| Crystal | Symmetry | System | Functional | Result |
|---|---|---|---|---|
| orthorhombic Bi3RhCa | #38 | - | r2SCAN+rVV10 | real dielectric function ε1(633 nm) -6.8; optical dielectric constant (imaginary part, 633 nm) 22 |
| Sc7BCl12 | R3 | - | r2SCAN | effective mass of electrons 4.00 mₑ |
| hexagonal AlMg4B10 | #191 | - | r2SCAN | C11 490 GPa; C12 61.5 GPa; C13 17.1 GPa; C33 327 GPa; C44 66.7 GPa |
| tetragonal Ag5ZrLu4 | #123 | [001], [110] shear strain component = +5.4% | r2SCAN | average nearest-neighbor distance 2.959 angstrom; minimum distance from Zr to its nearest neighbors 2.914 angstrom; maximum distance from Zr to its first-shell neighbors 3.095 angstrom |
| Mo3Ga/3C-SiC(001) metal-semiconductor junction | - | - | r2SCAN | interfacial energy σ 2.47 J/m^2 |
| tetragonal Pd4RhLa2Sb3 | #115 | - | r2SCAN | principal component of the electric field gradient at the lanthanum site 2.68 ×10²¹ V/m²; η of the EFG at La 0.37; La quadrupolar coupling constant CQ (absolute value) 13.4 MHz; highest-frequency La NQR line 2.82 MHz; principal component of the electric field gradient at the rhodium site 2.01 ×10²¹ V/m²; η of the EFG at Rh 0.00 |
| tetragonal SrFI | #129 | same cell size and shape as BaFI | r2SCAN | ⟨dNN⟩ (Sr site, 4-fold coordination) 2.594 angstrom |
| orthorhombic Cu2Pd5Sc | #55 | - | r2SCAN | 450 nm reflectance 56 %; 550 nm reflectance 57 %; 633 nm reflectance 61 %; 650 nm reflectance 62 % |